When V2O3 (vanadium trioxide) [P-1] is calculated with r²SCAN+U, the electron density of states mass is 8.4 m_e, the effective density of conduction states at 300 K is 6.2e+20 per cm³, the distance to the next conduction band of its spin is 0.27 eV, the hole mass is 4.2 m_e, the hole density of states mass is 5.6 m_e and the effective density of valence states at 300 K is 3.3e+20 per cm³.
When DyPdPb [P-62m] is calculated with DFT (r2SCAN), the electrons per atom (filled shells, Pb 6p) is 2.8 and the band centre from the Fermi level (filled shells, Pb 6p) is -2.82 eV.